Simulation summary

Cd4 Hg1 Te5 (space group Imm2, no. 44)
functional: PBEsol
cell volume: 684.6 Å³
number of formula units Z: 2
volume per atom: 34.23 Å³

Cr1 Nb5 W4 (space group P4/mmm, no. 123)
functional: N12
cell volume V: 162.1 Å³
number of formula units Z: 1
volume per atom: 16.21 Å³